Calculated properties

Crystal & Symmetry & System & measured & Theory & Remark & Result \\
\hline
Bi-V & - & spin polarization neglected & Bi (R-3m): cohesive energy = 209.6 kJ/mol (enthalpy of atomisation); Bi (rhombohedral, R-3m): density = 9.8 g/cm³ (298 K) & r2SCAN+rVV10 & - & crystal density 11.35 g/cm3; cohesive energy of the solid 2.34 eV atom⁻¹; D(E$_{F}$) 0.62 per eV per atom \\
tetragonal Mg$_{2}$AuInSe$_{4}$ & I-42m & - & - & r2SCAN+rVV10 & - & energy separation between the two highest valence bands 0.00 eV \\
BeSb2 & P42/ncm & - & - & r2SCAN+rVV10 & - & E$_{f}$ 0.10 eV atom⁻¹ \\
weberite-type Sm$_{3}$TaO$_{7}$ & C222$_{1}$ & T = 600 K & - & r²SCAN & - & cubic anharmonic force as a percentage of the harmonic force at classical thermal displacements 21; percent 4-phonon contribution to τ⁻¹ of heat-carrying phonons 25; percentage contribution of tunneling to thermal conductivity 42 \\
tetragonal Hf$_{2}$InGa$_{2}$ & P4/mbm & (210) face & - & r²SCAN & - & electron work function 4.31 eV \\
monoclinic Pt$_{2}$Si$_{3}$ & P2$_{1}$/c & element: Pt & - & r²SCAN & - & surface energy γ of the lowest-energy face in its most stable termination 1.27 J m-2; exposed Pt fraction on the most stable surface (top view) 33 % \\
β-Ga$_{2}$O$_{3}$ & - & Ti$_\text{Ga}$–C$_\text{O}$ & - & HSE & shallow levels aren't counted & most negative stable charge state -1 e \\
trigonal BaAg$_{2}$MgV$_{2}$O$_{8}$ & P-3 & F$_\text{O}$, Wyckoff position 2d (1/3, 2/3, 0.98) & - & DD-RSH-CAM & - & (+1/0) level relative to the valence band maximum 2.63 eV \\
rock-salt CdO (100) on top of hexagonal ZnO (10-10) & - & - & - & r2SCAN+rVV10 & - & W$_{sep}$ 1.32 J m-2; smallest cross-interface atomic separation 2.07 Å; interface dipole barrier -1.36 eV \\
K3Ba2PaS6 & C2/m & - & - & r2SCAN+rVV10 & - & elastic stiffness constant C$_{44}$ 17.5 GPa; elastic stiffness constant C$_{55}$ 20.0 GPa; elastic stiffness constant C$_{66}$ 22.4 GPa; elastic stiffness constant C$_{15}$ -3.8 GPa; elastic stiffness constant C$_{25}$ 4.5 GPa; elastic stiffness constant C$_{35}$ -0.3 GPa \\
MnNi3 & Cmmm & - & - & r²SCAN & - & Mn 3d orbital occupancy per atom 5.7; manganese 3d band centre (filled states only, Fermi level at zero) -2.62 eV; Ni 3d orbital occupancy per atom 8.8; nickel 3d band centre (filled states only, Fermi level at zero) -2.20 eV \\
orthorhombic Ta$_{4}$IrMg$_{3}$ & Pmmm & fixed Ta$_{4}$IrZn$_{3}$ cell & - & HSE & - & density of states within about 0.2 eV of the Fermi energy 0.383 states/eV per atom \\